DFT results

copper silver nickel oxide Cu₂AgNi₃O₆ [C2/m, No. 12] | PBEsol+DMFT | Sommerfeld coefficient γ: 77.03 mJ/(mol K²)
intermetallic SrCo₃ [R-3m, No. 166], on the lattice of SrCu3 | PBEsol+DMFT | Sommerfeld coefficient γ: 119.52 mJ/(mol K²)
intermetallic Pd₃Au₁₂Zn [P4/mmm, No. 123] | r2SCAN | distance to the convex hull: 27 meV per atom | cohesive energy per atom: 3.53 eV/atom | total density of states (TDOS) at EF: 0.33 per eV per atom | unrenormalised electronic heat capacity coefficient: 12.3 mJ/(mol K²) | density: 17.01 g cm⁻³ | formation energy with SOC: -0.105 eV/atom
Sc4TiIn5 [P4/mmm], (110) surface, 4.4 Å film | PBEsol+DMFT | Sommerfeld coefficient γ: 47.27 mJ/(mol K²)
Cr₅Ge₂Mn₃Si₂W₄ [Fmm2, No. 42] | PBEsol+DMFT | Sommerfeld coefficient γ: 110.32 mJ/(mol K²)
intermetallic NbCo₂Pb [Fm-3m, No. 225], on the lattice of NbCo2Sn | PBEsol+DMFT | Sommerfeld coefficient γ: 27.484 mJ/(mol K²)
intermetallic Sc₂AuZn₂ [I4mm, No. 107] | r2SCAN | distance to the convex hull: 46 meV per atom | cohesive energy per atom: 3.43 eV/atom | total density of states (TDOS) at EF: 0.46 per eV per atom | unrenormalised electronic heat capacity coefficient: 5.40 mJ/(mol K²) | density: 7.78 g cm⁻³ | formation energy with SOC: -0.553 eV/atom
gold gallium sulfide AuGaS₂ [Cc, No. 9] | PET-OMAD-S (machine-learned potential) | lowest zone-centre optic mode frequency (negative when imaginary): 57.59 cm⁻¹ | average linear thermal expansion coefficient at 300 K: 13.45 ppm/°C | mode-averaged Grüneisen parameter at T = 300 K: 0.661 | constant-pressure heat capacity (Cp) at 300 K: 91.32 J/(mol K) | 298.15 K entropy: 138.52 J/(mol K)
strontium iridium indium germanide Sr₂Ir₄InGe₃ [P-4m2, No. 115] | r2SCAN | distance to the convex hull: 52 meV per atom | cohesive energy per atom: 5.21 eV/atom | total density of states (TDOS) at EF: 0.40 per eV per atom | unrenormalised electronic heat capacity coefficient: 9.5 mJ/(mol K²) | density: 10.88 g cm⁻³ | formation energy with SOC: -0.574 eV/atom
lanthanum iridium copper germanide La₂Ir₄CuGe₃ [P-4m2, No. 115] | r2SCAN | distance to the convex hull: 19 meV per atom | cohesive energy per atom: 5.95 eV/atom | total density of states (TDOS) at EF: 0.50 per eV per atom | unrenormalised electronic heat capacity coefficient: 11.7 mJ/(mol K²) | density: 11.97 g cm⁻³ | formation energy with SOC: -0.750 eV/atom
NbIr5 [Cmmm] | PBEsol+DMFT | Sommerfeld coefficient γ: 9.084 mJ/(mol K²)
intermetallic YPtZn [Pnma, No. 62] | r2SCAN | distance to the convex hull: 0.0 meV per atom | cohesive energy per atom: 4.80 eV/atom | total density of states (TDOS) at EF: 0.48 per eV per atom | unrenormalised electronic heat capacity coefficient: 3.39 mJ/(mol K²) | density: 9.98 g cm⁻³ | formation energy with SOC: -1.023 eV/atom
AsBa₄Br₂S [P2/m, No. 10] | r2SCAN+rVV10 | distance to the convex hull: 0.0 meV per atom | cohesive energy per atom: 4.30 eV/atom | total density of states (TDOS) at EF: 0.30 per eV per atom | unrenormalised electronic heat capacity coefficient: 5.60 mJ/(mol K²) | density: 4.76 g cm⁻³
tantalum niobium germanide TaNbGe [P-62m, No. 189] | PBEsol+DMFT | Sommerfeld coefficient γ: 8.358 mJ/(mol K²)
vanadium nickel nitride V₃Ni₂N [P4₁32, No. 213] | r2SCAN | distance to the convex hull: 53 meV per atom | cohesive energy per atom: 5.30 eV/atom | total density of states (TDOS) at EF: 0.94 per eV per atom | unrenormalised electronic heat capacity coefficient: 13.32 mJ/(mol K²) | density: 7.34 g cm⁻³
calcium platinum germanide Ca₈Pt₂Ge [Cm, No. 8] | r2SCAN | distance to the convex hull: 107 meV per atom | cohesive energy per atom: 3.46 eV/atom | total density of states (TDOS) at EF: 0.48 per eV per atom | unrenormalised electronic heat capacity coefficient: 12.3 mJ/(mol K²) | density: 3.93 g cm⁻³ | formation energy with SOC: -0.546 eV/atom
Ba2HgS3 [Pnma] | r2SCAN+rVV10 | CV at 50 K: 62.4 J/(mol K) | CV at 100 K: 106.2 J/(mol K) | CV at 200 K: 135.0 J/(mol K) | CV at 298 K: 142.8 J/(mol K) | CV at 600 K: 147.6 J/(mol K) | CV at 1000 K: 148.8 J/(mol K)
TaRe3Be8 [P3m1] | r2SCAN | distance to the convex hull: 3 meV per atom | cohesive energy per atom: 5.52 eV/atom | total density of states (TDOS) at EF: 0.22 per eV per atom | unrenormalised electronic heat capacity coefficient: 6.4 mJ/(mol K²) | density: 11.12 g cm⁻³ | formation energy with SOC: -0.428 eV/atom
AsO₅V [C2, No. 5] | r2SCAN+U, harmonic, at constant volume | harmonic lattice specific heat at T = 298 K at the r²SCAN+U level: 121.8 J/(mol K)
chromium manganese zinc nitride Cr₄Mn₂Zn₃N₃ [C2/c, No. 15] | r2SCAN | distance to the convex hull: 67 meV per atom | cohesive energy per atom: 3.68 eV/atom | total density of states (TDOS) at EF: 0.29 per eV per atom | unrenormalised electronic heat capacity coefficient: 8.3 mJ/(mol K²) | density: 6.63 g cm⁻³
LaBi2O4I [P4/mmm] | r2SCAN | 50 K vibrational entropy: 34.4 J/(mol K) | 100 K vibrational entropy: 89.6 J/(mol K) | 200 K vibrational entropy: 178.4 J/(mol K) | 298 K vibrational entropy: 244.8 J/(mol K) | 600 K vibrational entropy: 374.4 J/(mol K) | 1000 K vibrational entropy: 474.4 J/(mol K)
intermetallic MgPd₆Cu₂ [P4₂/mnm, No. 136] | r2SCAN | distance to the convex hull: 25 meV per atom | cohesive energy per atom: 4.04 eV/atom | total density of states (TDOS) at EF: 0.65 per eV per atom | unrenormalised electronic heat capacity coefficient: 13.77 mJ/(mol K²) | density: 10.21 g cm⁻³
long-period superstructure ε-Cu₃Sn | r2SCAN | 50 K vibrational entropy: 18.4 J/(mol K) | 100 K vibrational entropy: 57.6 J/(mol K) | 200 K vibrational entropy: 116.0 J/(mol K) | 298 K vibrational entropy: 153.6 J/(mol K) | 600 K vibrational entropy: 222.0 J/(mol K) | 1000 K vibrational entropy: 272.4 J/(mol K)
HfTiRu3 [P4mm] | PBEsol+DMFT | Sommerfeld coefficient γ: 15.290 mJ/(mol K²)